Computed values

formula; symmetry; functional; formation energy [eV/atom]
orthorhombic NbW2Si6; C222; DFT-LDA; -0.5